DFT results

Formula	Symmetry	Theory	Remark	Result
Pd-Zn compound Pd<sub>5</sub>Zn	C2/m	PBEsol	-	unit-cell volume (Z = 2) 171.9 Å³; volume per atom 14.32 Å³
Fe-Pt-Ni compound FePtNi	I4mm	PET-OMat-S (machine-learned potential)	-	cell volume V (Z = 2) 77.42 Å³
MgSc2S3	I4/mmm	r2SCAN	-	cell volume (Z = 2) 212.4 Å³; volume per atom 17.70 Å³
Ca<sub>5</sub>DyFeTi<sub>5</sub>Si<sub>6</sub>O<sub>30</sub>	P1	r2SCAN+U	-	cell volume 552.0 Å³; number of atoms in the cell 48
Pb<sub>4</sub>CrSb<sub>3</sub>O<sub>13</sub>	R3m	r2SCAN+U	-	conventional cell volume (hexagonal axes, Z = 3) 864.4 Å³; volume per atom 13.72 Å³
nickel tin silicide (Ni<sub>4</sub>Sn<sub>3</sub>Si)	Pm	PBEsol	-	conventional cell volume 121.8 Å³; number of formula units Z 1
Ti<sub>6</sub>Ge<sub>2</sub>Pt	P-62m	PBEsol	-	volume of the unit cell 144.2 Å³; number of formula units Z 1; volume per atom 16.02 Å³
Rb<sub>2</sub>AsGeH	P2<sub>1</sub>/m	LDA	-	cell volume (Z = 2) 265.8 Å³
MnCr<sub>2</sub>Se<sub>2</sub>O<sub>10</sub>	C2/m	PBE+U	-	volume of the unit cell 411.3 Å³; number of formula units Z 2
thallium nickel selenide (TlNi<sub>2</sub>Se<sub>3</sub>)	R-3m	r2SCAN+rVV10	-	cell volume V (hexagonal axes) 751.3 Å³; number of formula units Z 6; volume per atom 20.87 Å³
Fe-In-Sn-Pb compound Fe<sub>6</sub>In<sub>2</sub>SnPb<sub>3</sub>	Imm2	SevenNet-0 (machine-learned potential)	not the ground state	volume of the unit cell (24 atoms) 471.0 Å³
Al2NAs	P3m1	r2SCAN	-	unit cell volume 63.68 Å³; number of formula units Z 1